DFT results

| formula | symmetry | functional | states at the Fermi level [per eV per atom] |
|---|---|---|---|
| Co2VPaH6 | R-3m | r²SCAN | 0.21 |